[HSE06 hybrid DFT] CsAg2MoCl8 (P-1): theoretical band gap in one spin channel = 2.64 eV
[HSE06 hybrid DFT] Li6CrH8 (Fm-3m): theoretical band gap in one spin channel = 4.55 eV
[HSE06 hybrid DFT] AgMn2S4 (Fd-3m): theoretical band gap in one spin channel = 2.11 eV
[HSE06 hybrid DFT] CuCo5Se8 (F-43m): theoretical band gap in one spin channel = 1.42 eV
[HSE06 hybrid DFT] MgCr3Am4O12 (P-1): theoretical band gap in one spin channel = 4.54 eV
[HSE06 hybrid DFT] NaLi4Pa3Se8 (R-3m): theoretical band gap in one spin channel = 2.65 eV
[HSE06 hybrid DFT] Ag3Ni(PO4)2 (C2/m): theoretical band gap in one spin channel = 3.56 eV
[HSE06 hybrid DFT] USeF (P-6m2): theoretical band gap in one spin channel = 2.49 eV